Q: What does r²SCAN give for AgCrTiS4 [P2/m, monoclinic]?
A: The E(VB) − E(VB−1) in the spin channel of the valence-band maximum is 0.10 eV.

Task: estimate the r2SCAN+U result for NaMn(SO4)2 [C2/m, monoclinic].
Answer: E(VB) − E(VB−1) in the spin channel of the valence-band maximum 0.31 eV

Task: estimate the r2SCAN+U result for Ca2CoTiO6 [P2_1/c, monoclinic].
Answer: E(VB) − E(VB−1) in the spin channel of the valence-band maximum 0.00 eV

Q: What does r2SCAN+rVV10 give for LaPuH2Cl4 [P-6m2]?
A: The E(VB) − E(VB−1) in the spin channel of the valence-band maximum is 0.00 eV.

Q: What does r2SCAN+U give for Na2LiMn(CO3)(PO4) [P2_1/m, monoclinic]?
A: The E(VB) − E(VB−1) in the spin channel of the valence-band maximum is 0.00 eV.

Task: estimate the r²SCAN result for SrAgF4 [I4_1/a, tetragonal].
Answer: E(VB) − E(VB−1) in the spin channel of the valence-band maximum 0.72 eV

Task: estimate the r2SCAN+rVV10 result for Na3LiNp2Se6 [C2/m, monoclinic].
Answer: E(VB) − E(VB−1) in the spin channel of the valence-band maximum 0.01 eV

Q: What does r2SCAN+U give for Na5Co2O5 [C2/c]?
A: The E(VB) − E(VB−1) in the spin channel of the valence-band maximum is 0.00 eV.